| compound | symmetry | theory | calculated band gap [eV] |
|---|---|---|---|
| C7H5Br2NO | P212121 | r2SCAN+rVV10 | 4.15 |